Computed values

Formula, Symmetry, Functional, Result
TaMo6, No. 69, DFT (PBEsol), density of states within about 0.2 eV of the Fermi level 0.517 states/eV per atom
Ba5Ga2Sb, I4/mcm, DFT (r2SCAN), states at Fermi level with spin-orbit coupling 0.44 per eV per atom